DFT results

Zr<sub>2</sub>Ir<sub>3</sub>CuSi<sub>4</sub> (P-4m2) | DFT-r2SCAN | conventional cell volume (Z = 1): 155.2 Å³ | volume per atom: 15.52 Å³
Co<sub>2</sub>Ni<sub>2</sub>Cu (R3m) | MACE-MPA-0 (machine-learned potential) | conventional cell volume (hexagonal axes): 167.3 Å³ | number of atoms in the cell: 15
Sc<sub>2</sub>MgSi<sub>2</sub> (P4/mbm) | MACE-MPA-0 (machine-learned potential) | conventional cell volume: 186.8 Å³ | number of formula units Z: 2
Zn2SiSeS3 (P1) | DFT-r2SCAN | conventional cell volume: 145.9 Å³ | number of formula units Z: 1 | volume per atom: 20.85 Å³
Na<sub>6</sub>PO<sub>5</sub>Br (F-43m) | MACE-MPA-0 (machine-learned potential) | conventional cell volume (Z = 4): 862.2 Å³
ilmenite-type zinc metasilicate (R-3) | r2SCAN-L | conventional cell volume (hexagonal axes, 30 atoms): 272.6 Å³ | volume per atom: 9.086 Å³
LiTcN2 (P63/mmc) | DFT-r2SCAN | conventional cell volume (8 atoms): 72.96 Å³
ScZrTi<sub>2</sub>P<sub>2</sub> (I4mm) | PET-OMat-S (machine-learned potential) | conventional cell volume (Z = 2): 198.2 Å³ | volume per atom: 16.52 Å³
BaHf4O9 (Pmmn) | CHGNet 0.3.0 (machine-learned potential) | conventional cell volume (Z = 2): 424.0 Å³ | volume per atom: 15.14 Å³
Li<sub>2</sub>Ga<sub>2</sub>TeSe<sub>3</sub> (Fmm2) | PET-OMat-S (machine-learned potential) | conventional cell volume: 808.3 Å³ | number of atoms in the cell: 32
popovite (Cu<sub>5</sub>O<sub>2</sub>(AsO<sub>4</sub>)<sub>2</sub>) | HSEsol | conventional cell volume: 192.9 Å³ | number of atoms in the cell: 17
Ga8Al4AsPSb10 (Cm) | DFT-r2SCAN | conventional cell volume (48 atoms): 1336 Å³ | volume per atom: 27.83 Å³
2H-tungsten(IV) selenide | optB88-vdW | conventional cell volume: 128.6 Å³ | number of atoms in the cell: 6
germanium(IV) oxide (GeO<sub>2</sub>) (C222<sub>1</sub>) | DFT-PBE | conventional cell volume (Z = 8): 408.4 Å³ | volume per atom: 17.02 Å³
Cs<sub>3</sub>Cd<sub>2</sub>PuCl<sub>9</sub> (P-3m1) | r2SCAN+U | conventional cell volume (15 atoms): 474.0 Å³
Ta<sub>2</sub>NbTe<sub>6</sub> (C2/m) | PET-MAD-S 1.6 (machine-learned potential) | conventional cell volume: 511.2 Å³ | number of atoms in the cell: 18
CsK<sub>2</sub>InCl<sub>6</sub> (R3) | DFT-r2SCAN | conventional cell volume (hexagonal axes): 1039 Å³ | number of atoms in the cell: 30
HfTiSi2 (Pmn21) | DFT-PBE | conventional cell volume: 128.9 Å³ | number of atoms in the cell: 8
RbTlS<sub>2</sub> (I4/mcm) | r2SCAN+rVV10 | conventional cell volume (Z = 4): 440.2 Å³
RbKBi<sub>2</sub>O<sub>4</sub> (C2) | SevenNet-0 (machine-learned potential) | conventional cell volume: 348.0 Å³ | number of formula units Z: 2
PbSnSSe (P4/mmm) | DFT (LDA) | conventional cell volume: 101.0 Å³ | number of formula units Z: 1
ScSbSe (P4/nmm) | DFT (LDA) | conventional cell volume (6 atoms): 136.4 Å³
mercurous tellurite (Hg<sub>2</sub>TeO<sub>3</sub>) (Pma2) | PBE+D3(BJ) | conventional cell volume (Z = 2): 240.5 Å³ | volume per atom: 20.04 Å³
Rb2Li2Cd2SeS3 (C2) | rMS-RPBEl | conventional cell volume: 539.7 Å³ | number of atoms in the cell: 20
rubidium indium molybdate (RbInMo<sub>2</sub>O<sub>8</sub>) (P-3) | DFT-r2SCAN | conventional cell volume (Z = 1): 223.3 Å³
Al4GaN4As (I-4m2) | PET-MAD-S 1.6 (machine-learned potential) | conventional cell volume: 249.8 Å³ | number of formula units Z: 2 | volume per atom: 12.49 Å³
scandium monophosphide (ScP) (P6<sub>3</sub>/mmc) | DFT (LDA) | conventional cell volume: 87.08 Å³ | number of atoms in the cell: 4 | volume per atom: 21.77 Å³
AgInTe2 (P3m1) | DFT-PBEsol | conventional cell volume: 132.9 Å³ | number of atoms in the cell: 4 | volume per atom: 33.21 Å³
BaSrIn<sub>2</sub>N<sub>2</sub> (Imma) | DFT-PBEsol | conventional cell volume: 520.6 Å³ | number of atoms in the cell: 24
bcc molybdenum | revPBE | conventional cell volume: 32.02 Å³ | number of atoms in the cell: 2
Cr2Rh4Ga7 (R-3m) | DFT-r2SCAN | conventional cell volume (hexagonal axes, Z = 3): 564.3 Å³
Hg<sub>2</sub>SiO<sub>4</sub> (P4<sub>2</sub>/n) | DFT-HSE06 | conventional cell volume (14 atoms): 299.3 Å³ | volume per atom: 21.38 Å³